Calculated properties

HgBe4SSe4 [R3m]; PBEsol; formation energy: -0.6 eV per atom
NaBiS2 (sodium bismuth sulfide) [I4_1/amd], (105) slab; r²SCAN; surface energy: 0.3 J/m²
NH4RbBr2 [I4_1/amd]; r2SCAN shifted to the HSE06 gap; refractive index at long wavelengths: 1.60; electronic permittivity: 2.55; refractive index at 589 nm: 1.62; birefringence at long wavelengths: 0.013; birefringence at 589 nm: 0.014; Abbe number: 36
BaTaSe3 [P6_3/mmc], positive charge carriers (holes); r2SCAN+SOC (remark: The undoped crystal's own electrons and holes change the coefficient by 10 μV/K or more up to 10²¹ per cm³ at 300 K, up to 10²¹ at 600 K and up to 10²¹ at 900 K, and the second set's often at heavier doping and lower temperature too. Those values, of which some even have their sign reversed, hang on the overlap, and on giving electrons and holes the same relaxation time. r2SCAN can close a real gap); highest power factor over relaxation time (300 K): 0.090 ×10¹⁰ W/(m K² s); highest power factor over relaxation time (600 K): 0.19 ×10¹⁰ W/(m K² s); highest power factor over relaxation time (900 K): 0.10 ×10¹⁰ W/(m K² s)
Ag3AsS4 [Pmn21]; r²SCAN; mean phonon frequency (Ag): 65 cm-1; mean phonon frequency (As): 211 cm-1; mean phonon frequency (S): 237 cm-1
zinc-blende gallium antimonide, magnesium interstitial migration, q=+2; r²SCAN; migration barrier (in all three dimensions): 0.66 eV
Tl2BaThBr8 [Pmmm]; r2SCAN+rVV10; formation energy: -1.7 eV per atom
Rh3P2 (100) surface [P-4m2], top layer a half-occupied layer of RhP, then Rh2P; r²SCAN; work function: 4.6 eV
RbZr2Se6 [Immm]; r2SCAN+rVV10; unscreened plasma energy of free electrons: 4.34 eV; least unscreened plasma energy over polarisations: 0.07 eV; lowest plasmon: 16.21 eV; interband onset: 1.46 eV; sunlight absorbed by an opaque piece: 59 %
Y2Fe2C3 [C2/m]; r²SCAN; elastic constant (C44): 85.7 GPa; elastic constant (C55): 85.4 GPa; elastic constant (C66): 63.5 GPa; elastic constant (C15): -18.3 GPa; elastic constant (C25): 2.5 GPa; elastic constant (C35): -10.6 GPa
CaYMnZrO6 [Cc]; r²SCAN; bulk modulus: 162 GPa
LiMgAlF6 [P321]; r²SCAN; shear modulus: 50.3 GPa; Young's modulus: 126 GPa; Poisson ratio: 0.26; density: 3.19 g/cm³; hydrostatic bulk modulus: 86.0 GPa; universal anisotropy index: 0.17
Hf3SnO8 [P2], n-type carriers; r2SCAN+SOC; Seebeck coefficient at 300 K (doping 1e+18 per cm³): -514 μV/K; Seebeck coefficient at 300 K (doping 1e+19 per cm³): -318 μV/K; Seebeck coefficient at 300 K (doping 1e+20 per cm³): -139 μV/K; Seebeck coefficient at 300 K (doping 1e+21 per cm³): -45 μV/K
BaLa2Se4 [I-42d], at 600 K; r2SCAN+rVV10; lattice thermal conductivity within one 100 nm grain (a): 0.75 W/(m K); lattice thermal conductivity within one 100 nm grain (b): 0.75 W/(m K); lattice thermal conductivity within one 100 nm grain (c): 0.80 W/(m K)
graphite (C) [P63/mmc]; LDA; lattice constant a: 2.445 Å; lattice constant c: 6.651 Å [expt.: a = 2.461, c = 6.703 Å (graphite)]
KAg5F6 [C2/m]; HSE06; theoretical band gap: 2.0 eV
InSbTe2 [P2_1/m]; r2SCAN+rVV10; width of hyperbolic range: 0.86 eV; mean interband ε2 from 800 to 2500 nm: 71
film of AlAs(110) [F-43m] on Nd2S3(101) [Pnma]; r2SCAN+rVV10; work of separation: 0.78 J/m²; shortest distance across: 2.30 Å; interface dipole: 0.80 eV
CaVO3 [P-1], (010) surface, ending in O over VO, from the bulk band edges; HSE06; surface ionization energy: 7.4 eV
Sc2PdAu [Fm-3m]; r²SCAN; theoretical band gap: 0.0 eV
CrZrO4 [P1]; r2SCAN+U; effective density of valence states at 300 K: 3.1e+20 per cm³; distance to the next valence band of its spin: 0.02 eV; distance to the valence top of the other spin: 0.92 eV
Si2Se [Cmcm]; Boltzmann equation in r2SCAN+rVV10; share of the lattice thermal conductivity that is tunnelling between modes at 300 K by the Boltzmann equation in r2SCAN: 0.26 %; mean width of the phonons, as a share of their frequency, in r2SCAN with dispersion forces at 300 K: 0.6 %
RbCl (rubidium chloride) [Pm-3m]; r2SCAN+rVV10; electron density of states mass: 0.37 m_e; effective density of conduction states at 300 K: 5.7e+18 per cm³; distance to the next conduction band: 0.77 eV; hole mass: 1.8 m_e; hole density of states mass: 5.8 m_e; effective density of valence states at 300 K: 3.5e+20 per cm³
La7TcBr12 [R-3]; r2SCAN+rVV10; net magnetic moment: 0.0 μB per atom
rock-salt barium sulfide, barium vacancy, in the growth that favours it most; r2SCAN+rVV10 with HSE06 band edges (remark: further charges may be stable); formation energy with Fermi level at valence band top (charge +4): 1.15 eV; formation energy with Fermi level at valence band top (charge +3): 1.38 eV; formation energy with Fermi level at valence band top (charge +2): 1.45 eV; formation energy with Fermi level at valence band top (charge +1): 2.51 eV; formation energy with Fermi level at valence band top (charge 0): 3.38 eV; formation energy with Fermi level at valence band top (charge -1): 3.88 eV
La3ScIn12 [P4/mmm]; r²SCAN; shear modulus: 28.7 GPa; Young's modulus: 73.5 GPa; Poisson ratio: 0.28; density: 7.33 g/cm³; hydrostatic bulk modulus: 56.0 GPa; universal anisotropy index: 0.07
YPSe2S2 [P-1], at 600 K; r2SCAN+rVV10; cubic forces at classical thermal displacements percent of harmonic: 24; four phonon percent of heat carrying phonons scattering: 12; tunnelling percent of conductivity: 12
CsNbCl6 (cesium hexachloroniobate(V)) [R-3]; PET-MAD-S 1.6 (machine-learned potential); volume: 30 Å³ per atom
PtC10N2H8Cl2F2 [P-1]; r2SCAN+rVV10; shear modulus: 6.0 GPa; Young's modulus: 15.7 GPa; Poisson ratio: 0.32; density: 2.68 g/cm³; hydrostatic bulk modulus: 12.9 GPa; universal anisotropy index: 2.1
Ba2PtZrO6 [Fm-3m], platinum on the barium site; r2SCAN with HSE06 band edges; zero phonon line (electron capture at charge +1): 2.46 eV; relaxation energy (electron capture at charge +1): 1.64 eV; emission peak if radiative (electron capture at charge +1): 0.82 eV; emission width at 300 K (electron capture at charge +1): 0.74 eV
Cs2OsO2F4 [I4/mmm]; r²SCAN; energy above hull: 9 meV/atom; cohesive energy: 4.32 eV/atom; density: 4.99 g/cm³; formation energy with spin-orbit coupling: -2.254 eV/atom
TiW3CN3 [Pmm2]; r2SCAN+SOC; volume: 10 Å³ per atom